{"formula": "Al8Fe3Mg9Si12O48", "sg": "C2", "xc": "r2SCAN+U, Reuss's bound at 300 K", "Reuss bulk modulus at 300 K by r2SCAN+U [GPa]": 167.9}